Calculated properties

With r2SCAN with spin–orbit coupling, we obtain for hole carriers in AlSr<sub>3</sub>Sb<sub>3</sub> in Cmce (remark: The undoped crystal's own electrons and holes change the coefficient by 10 μV/K or more up to 10¹⁹ per cm³ at 900 K, and the second set's often at heavier doping and lower temperature too. Those values hang on the gap, and on giving electrons and holes the same relaxation time. r2SCAN usually makes a gap too narrow. HSE06 gives these bands a gap of 0.83 eV) a maximum power factor per unit relaxation time (PF/τ) at 300 K of 5.3 ×10¹⁰ W/(m K² s), a maximum power factor per unit relaxation time (PF/τ) at 600 K of 13 ×10¹⁰ W/(m K² s) and a maximum power factor per unit relaxation time (PF/τ) at 900 K of 18 ×10¹⁰ W/(m K² s). With r2SCAN with spin–orbit coupling, we obtain for electrons in Ba2CaSeO6 in Fm-3m a max. power factor/τ (Seebeck magnitude ≥ 100 μV/K, T = 300 K) of 2.9 ×10¹⁰ W/(m K² s) and a max. power factor/τ (Seebeck magnitude ≥ 100 μV/K, T = 600 K) of 9.5 ×10¹⁰ W/(m K² s). With HSE06 with spin–orbit coupling, we obtain for hole carriers in ordered Sn<sub>0.5</sub>Ge<sub>0.5</sub>Te in R3m a max. power factor/τ (Seebeck magnitude ≥ 100 μV/K, T = 600 K) of 8.5 ×10¹⁰ W/(m K² s) and a max. power factor/τ (Seebeck magnitude ≥ 100 μV/K, T = 900 K) of 19 ×10¹⁰ W/(m K² s). With HSE06 with spin–orbit coupling, we obtain for hole carriers in Cs<sub>2</sub>Te<sub>2</sub> in Pbam a max. power factor/τ (Seebeck magnitude ≥ 100 μV/K, T = 300 K) of 5.3 ×10¹⁰ W/(m K² s). Calculations on electrons in stannite Cu2HgSiTe4 in I-42m with r2SCAN with spin–orbit coupling (remark: The undoped crystal's own electrons and holes change the coefficient by 10 μV/K or more up to 10¹⁸ per cm³ at 300 K, up to 10¹⁹ at 600 K and up to 10¹⁹ at 900 K, and the second set's often at heavier doping and lower temperature too. Those values hang on the gap, and on giving electrons and holes the same relaxation time. r2SCAN usually makes a gap too narrow. HSE06 gives these bands a gap of 0.65 eV) yield a maximum power factor per unit relaxation time (PF/τ) at 300 K of 3.9 ×10¹⁰ W/(m K² s), a maximum power factor per unit relaxation time (PF/τ) at 600 K of 12 ×10¹⁰ W/(m K² s) and a maximum power factor per unit relaxation time (PF/τ) at 900 K of 22 ×10¹⁰ W/(m K² s). Calculations on mobile electrons in zircon VErO<sub>4</sub> with r2SCAN with spin–orbit coupling yield a maximum power factor per unit relaxation time (PF/τ) at 300 K of 4.4 ×10¹⁰ W/(m K² s), a maximum power factor per unit relaxation time (PF/τ) at 600 K of 12 ×10¹⁰ W/(m K² s) and a maximum power factor per unit relaxation time (PF/τ) at 900 K of 20 ×10¹⁰ W/(m K² s). Calculations on mobile electrons in Na<sub>3</sub>RhN<sub>6</sub>O<sub>12</sub> in R-3m with r2SCAN with spin–orbit coupling (remark: The electrons are so heavy that they may hop rather than move in bands, which the calculation assumes) yield a maximum power factor per unit relaxation time (PF/τ) at 300 K of 11 ×10¹⁰ W/(m K² s), a maximum power factor per unit relaxation time (PF/τ) at 600 K of 9.0 ×10¹⁰ W/(m K² s) and a maximum power factor per unit relaxation time (PF/τ) at 900 K of 7.9 ×10¹⁰ W/(m K² s). With HSE06 with spin–orbit coupling, we obtain for hole carriers in C<sub>14</sub>H<sub>16</sub>N<sub>2</sub>O<sub>8</sub>Zn in P-1 a maximum power factor per unit relaxation time (PF/τ) at 300 K of 22 ×10¹⁰ W/(m K² s), a maximum power factor per unit relaxation time (PF/τ) at 600 K of 41 ×10¹⁰ W/(m K² s) and a maximum power factor per unit relaxation time (PF/τ) at 900 K of 47 ×10¹⁰ W/(m K² s). With r2SCAN with spin–orbit coupling, we obtain for mobile electrons in Bi<sub>2</sub>TmO<sub>4</sub>I in P4/mmm a maximum power factor per unit relaxation time (PF/τ) at 300 K of 2.2 ×10¹⁰ W/(m K² s), a maximum power factor per unit relaxation time (PF/τ) at 600 K of 5.8 ×10¹⁰ W/(m K² s) and a maximum power factor per unit relaxation time (PF/τ) at 900 K of 9.5 ×10¹⁰ W/(m K² s). Calculations on mobile electrons in BaC<sub>2</sub> in C2/c with HSE06 with spin–orbit coupling yield a maximum power factor per unit relaxation time (PF/τ) at 300 K of 3.9 ×10¹⁰ W/(m K² s), a maximum power factor per unit relaxation time (PF/τ) at 600 K of 11 ×10¹⁰ W/(m K² s) and a maximum power factor per unit relaxation time (PF/τ) at 900 K of 22 ×10¹⁰ W/(m K² s). Calculations on holes in Ca3AsP in P21/c with HSE06 with spin–orbit coupling yield a maximum power factor per unit relaxation time (PF/τ) at 300 K of 7.2 ×10¹⁰ W/(m K² s), a maximum power factor per unit relaxation time (PF/τ) at 600 K of 23 ×10¹⁰ W/(m K² s) and a maximum power factor per unit relaxation time (PF/τ) at 900 K of 36 ×10¹⁰ W/(m K² s). Calculations on hole carriers in W<sub>4</sub>Sr<sub>7</sub>O<sub>19</sub> in C2/m with HSE06 with spin–orbit coupling (remark: The holes are so heavy that they may hop rather than move in bands, which the calculation assumes) yield a maximum power factor per unit relaxation time (PF/τ) at 300 K of 7.0 ×10¹⁰ W/(m K² s), a maximum power factor per unit relaxation time (PF/τ) at 600 K of 8.4 ×10¹⁰ W/(m K² s) and a maximum power factor per unit relaxation time (PF/τ) at 900 K of 9.0 ×10¹⁰ W/(m K² s). With HSE06 with spin–orbit coupling, we obtain for hole carriers in TiGeTe<sub>4</sub> in Cmc2<sub>1</sub> a max. power factor/τ (Seebeck magnitude ≥ 100 μV/K, T = 300 K) of 3.3 ×10¹⁰ W/(m K² s). Calculations on mobile electrons in TlAsF<sub>6</sub> in R-3 with HSE06 with spin–orbit coupling yield a maximum power factor per unit relaxation time (PF/τ) at 300 K of 12 ×10¹⁰ W/(m K² s), a maximum power factor per unit relaxation time (PF/τ) at 600 K of 31 ×10¹⁰ W/(m K² s) and a maximum power factor per unit relaxation time (PF/τ) at 900 K of 50 ×10¹⁰ W/(m K² s). With HSE06 with spin–orbit coupling, we obtain for hole carriers in Rh<sub>2</sub>NbYSb<sub>2</sub> in Pmn2<sub>1</sub> a max. power factor/τ (Seebeck magnitude ≥ 100 μV/K, T = 300 K) of 5.6 ×10¹⁰ W/(m K² s). Calculations on mobile electrons in ZnCaSi<sub>3</sub>O<sub>8</sub> in P-1 with r2SCAN with spin–orbit coupling yield a maximum power factor per unit relaxation time (PF/τ) at 300 K of 2.9 ×10¹⁰ W/(m K² s), a maximum power factor per unit relaxation time (PF/τ) at 600 K of 8.1 ×10¹⁰ W/(m K² s) and a maximum power factor per unit relaxation time (PF/τ) at 900 K of 15 ×10¹⁰ W/(m K² s). With r2SCAN with spin–orbit coupling, we obtain for mobile electrons in ScCuBaS<sub>3</sub> in Cmcm (remark: The undoped crystal's own electrons and holes change the coefficient by 10 μV/K or more up to 10¹⁸ per cm³ at 900 K, and the second set's often at heavier doping and lower temperature too. Those values hang on the gap, and on giving electrons and holes the same relaxation time. r2SCAN usually makes a gap too narrow. HSE06 gives these bands a gap of 1.76 eV) a maximum power factor per unit relaxation time (PF/τ) at 300 K of 4.3 ×10¹⁰ W/(m K² s), a maximum power factor per unit relaxation time (PF/τ) at 600 K of 12 ×10¹⁰ W/(m K² s) and a maximum power factor per unit relaxation time (PF/τ) at 900 K of 22 ×10¹⁰ W/(m K² s). With r2SCAN with spin–orbit coupling, we obtain for hole carriers in HgCu<sub>2</sub>GeSe<sub>2</sub>S<sub>2</sub> in Fmm2 (remark: The undoped crystal's own electrons and holes change the coefficient by 10 μV/K or more up to 10¹⁸ per cm³ at 300 K, up to 10¹⁹ at 600 K and up to 10²⁰ at 900 K, and the second set's often at heavier doping and lower temperature too. Those values, of which some even have their sign reversed, hang on the gap, and on giving electrons and holes the same relaxation time. r2SCAN usually makes a gap too narrow. HSE06 gives these bands a gap of 0.81 eV) a maximum power factor per unit relaxation time (PF/τ) at 300 K of 16 ×10¹⁰ W/(m K² s), a maximum power factor per unit relaxation time (PF/τ) at 600 K of 45 ×10¹⁰ W/(m K² s) and a maximum power factor per unit relaxation time (PF/τ) at 900 K of 71 ×10¹⁰ W/(m K² s). With HSE06 with spin–orbit coupling, we obtain for mobile electrons in Ba<sub>2</sub>SiTe<sub>4</sub> in P2<sub>1</sub>/m a maximum power factor per unit relaxation time (PF/τ) at 300 K of 7.1 ×10¹⁰ W/(m K² s), a maximum power factor per unit relaxation time (PF/τ) at 600 K of 14 ×10¹⁰ W/(m K² s) and a maximum power factor per unit relaxation time (PF/τ) at 900 K of 19 ×10¹⁰ W/(m K² s). Calculations on hole carriers in SnTi<sub>9</sub>O<sub>20</sub> in C2/m with r2SCAN with spin–orbit coupling yield a maximum power factor per unit relaxation time (PF/τ) at 300 K of 6.0 ×10¹⁰ W/(m K² s), a maximum power factor per unit relaxation time (PF/τ) at 600 K of 14 ×10¹⁰ W/(m K² s) and a maximum power factor per unit relaxation time (PF/τ) at 900 K of 21 ×10¹⁰ W/(m K² s). Calculations on hole carriers in Cd<sub>2</sub>MgTe<sub>3</sub> in Cc with r2SCAN with spin–orbit coupling yield a maximum power factor per unit relaxation time (PF/τ) at 300 K of 6.6 ×10¹⁰ W/(m K² s), a maximum power factor per unit relaxation time (PF/τ) at 600 K of 19 ×10¹⁰ W/(m K² s) and a maximum power factor per unit relaxation time (PF/τ) at 900 K of 31 ×10¹⁰ W/(m K² s). Calculations on mobile electrons in AsSeS in P2<sub>1</sub> with HSE06 with spin–orbit coupling yield a maximum power factor per unit relaxation time (PF/τ) at 300 K of 12 ×10¹⁰ W/(m K² s), a maximum power factor per unit relaxation time (PF/τ) at 600 K of 26 ×10¹⁰ W/(m K² s) and a maximum power factor per unit relaxation time (PF/τ) at 900 K of 33 ×10¹⁰ W/(m K² s). With HSE06 with spin–orbit coupling, we obtain for mobile electrons in CdRb<sub>2</sub>Cl<sub>4</sub> in I4/mmm a maximum power factor per unit relaxation time (PF/τ) at 300 K of 3.1 ×10¹⁰ W/(m K² s), a maximum power factor per unit relaxation time (PF/τ) at 600 K of 9.4 ×10¹⁰ W/(m K² s) and a maximum power factor per unit relaxation time (PF/τ) at 900 K of 17 ×10¹⁰ W/(m K² s). Calculations on mobile electrons in layered monoclinic GeSe<sub>2</sub> with r2SCAN with spin–orbit coupling yield a maximum power factor per unit relaxation time (PF/τ) at 300 K of 6.4 ×10¹⁰ W/(m K² s), a maximum power factor per unit relaxation time (PF/τ) at 600 K of 9.7 ×10¹⁰ W/(m K² s) and a maximum power factor per unit relaxation time (PF/τ) at 900 K of 11 ×10¹⁰ W/(m K² s).